cubic Ti$_3$As (space group Pm$\bar{3}$n)
functional: PBE
total magnetic moment: 0.00 μB per formula unit

Pd3Pt3GeSb2 (space group P-62m)
functional: r2SCAN
net moment: 0.00 μB/formula unit

FeV2O4 (space group Fddd)
functional: PBE+U
net magnetic moment: 0.00 μB per formula unit

CdLiNaSe2 (space group P3m1)
functional: r²SCANh
magnetic moment: 0.00 μB/formula unit